Simulation summary

Task: estimate the HSE06 result for RbKTe (space group P63/mmc).
Answer: calculated energy gap 2.4 eV

Q: What does PBE+D3(BJ) give for LaVSe4 (space group P-6m2, #187) (remark: doubtful)?
A: The DOS(EF) is 0.636 states/eV per atom.